When cubic Ag3LiBr4 (Pm-3m) is calculated with PET-OMAD-S (machine-learned potential), the linear CTE α_avg (300 K) is 31.18 10⁻⁶/K, the Grüneisen constant γ at 300 K is 2.314, the Cp(300 K) is 208.88 J/(mol K) and the entropy at 298.15 K is 401.52 J/(mol K).